According to the study of a defect in DD-RSH-CAM (with r2SCAN's lattice and size correction), a tantalum substitutional on tungsten (Ta_W) in WMoO₆ [Amm2] has an EC − ED (DD-RSH-CAM) of 1.87 eV, a DD-RSH-CAM acceptor ionisation energy of the defect, measured from the valence band edge of 2.02 eV and a depth of the deepest CTL from the closest band edge (DD-RSH-CAM functional) of 1.87 eV.